Computed values

Within hybrid DFT (HSE06), orthorhombic Ag2SiSe3 (010) in Cmc21, no. 36 (10.8 Å film) is found to have a surface energy of 0.20 J/m2. trigonal MgHg3Se3Te in P3m1, no. 156 (-1.5% biaxial strain in the (11-20) plane) was studied in PET-MAD-S 1.6+D3(BJ) (machine-learned potential), where its volume equals 29.4 Å³/atom.